Calculations on Ir2CoSe6 (Pnnm) with DFT (r2SCAN) yield a unit-cell volume (18 atoms) of 341.3 Å³.